Calculated properties

pyrochlore O$_{7}$Ti$_{2}$Y$_{2}$; HSE06; conventional cell volume: 1019 Å³; number of formula units Z: 8